DFT results

Formula; Space group; Method; Result
ZrMoN; P4/nmm, #129; r2SCAN meta-GGA; intrinsic resistivity at 300 K 19 micro-ohm cm
weberite-type La3TaO7; Cmcm, #63; HSE06 hybrid DFT; "ε_inf 4.19; refractive index n 2.05; n_max − n_min 0.021; normal-incidence reflectance below the band gap 0.118; electronic contribution to the polarizability 20.3 Å³ per formula unit"